Calculated properties

* Fe2Co2Ga in R-3m, (01-15) surface, slab: large: r2SCAN adsorption energy of O by r2SCAN -0.834 eV